DFT results

NaBC6H3F5 (space group No. 4) was studied in r²SCAN+rVV10, where its molar heat capacity at constant volume at 50 K equals 45 J/(mol K), its molar heat capacity at constant volume at 100 K equals 91 J/(mol K), its molar heat capacity at constant volume at 200 K equals 158 J/(mol K), its molar heat capacity at constant volume at 298 K equals 206 J/(mol K), its molar heat capacity at constant volume at 600 K equals 296 J/(mol K) and its molar heat capacity at constant volume at 1000 K equals 347 J/(mol K).
Within r2SCAN meta-GGA, the Fe-Ni-Pd compound FeNi7Pd2 (space group No. 10) is found to have an E_above_hull of 100 meV per atom, a cohesive energy per atom of 4.51 eV atom⁻¹, a density of states at the Fermi energy of 0.96 per eV per atom, a γ_band of 22.6 mJ/(mol K²) and a crystallographic density Dx of 9.66 g/cm^3.
Sr2MnO6H6 (space group No. 14) was studied in r²SCAN+U, where its molar heat capacity at constant volume at 50 K equals 44 J/(mol K), its molar heat capacity at constant volume at 100 K equals 112 J/(mol K), its molar heat capacity at constant volume at 200 K equals 194 J/(mol K), its molar heat capacity at constant volume at 298 K equals 238 J/(mol K), its molar heat capacity at constant volume at 600 K equals 294 J/(mol K) and its molar heat capacity at constant volume at 1000 K equals 320 J/(mol K).
Within r2SCAN meta-GGA, the copper chromium sulfide Cu3CrS4 (space group No. 215) is found to have a vibrational entropy at 50 K of 24.8 J/(mol K), a vibrational entropy at 100 K of 73.6 J/(mol K), a vibrational entropy at 200 K of 164.0 J/(mol K), a vibrational entropy at 298 K of 231.2 J/(mol K), a vibrational entropy at 600 K of 362.4 J/(mol K) and a vibrational entropy at 1000 K of 462.4 J/(mol K).
barium titanium selenide (BaTiSe3) (space group No. 36) was studied in r²SCAN+rVV10, where its E_above_hull equals 0.0 meV per atom, its cohesive energy per atom equals 4.83 eV atom⁻¹, its density of states at the Fermi energy equals 0.05 per eV per atom, its γ_band equals 0.65 mJ/(mol K²) and its crystallographic density Dx equals 5.43 g/cm^3.
Ba2SiTe2Se2 (space group No. 11) was studied in r²SCAN+rVV10, where its vibrational entropy at 50 K equals 59.5 J/(mol K), its vibrational entropy at 100 K equals 136.5 J/(mol K), its vibrational entropy at 200 K equals 236.6 J/(mol K), its vibrational entropy at 298 K equals 301.0 J/(mol K), its vibrational entropy at 600 K equals 420.0 J/(mol K) and its vibrational entropy at 1000 K equals 508.2 J/(mol K).
Within r2SCAN meta-GGA, the indium aluminum boride InAl2B28 (space group No. 1) is found to have an E_above_hull of 9 meV per atom, a cohesive energy per atom of 5.92 eV atom⁻¹, a density of states at the Fermi energy of 0.05 per eV per atom, a γ_band of 3.7 mJ/(mol K²) and a crystallographic density Dx of 3.17 g/cm^3.
Within PBEsol+DMFT, A15 AuTi3 is found to have a γ of 10.704 mJ/(mol K²).